DFT results

Within the Bethe-Salpeter equation (on r2SCAN's bands), SrAl2S4 (space group Cccm) (gap: HSE06) is found to have a BSE binding energy of the lowest singlet exciton of 0.389 eV, a splitting between the lowest singlet and the lowest bright exciton of 200 meV and an energy spacing from the lowest singlet exciton (S1) to the first nondark one of 141 meV.